We ran WC on aluminium antimonide (Pa-3) and found that its HV (empirical estimate) is 4.660 GPa, its longitudinal wave velocity of the polycrystalline aggregate is 4.564 km s⁻¹, its polycrystalline shear wave velocity is 2.592 km s⁻¹ and its Debye temperature from elastic wave velocities is 286.4 K. As measured, AlSb (F-43m) has a Knoop hardness of 4 GPa, a longitudinal speed of sound of 4.91 km/s, a transverse speed of sound of 2.84 km/s and a Debye temperature of 292 K (referred to 0 K).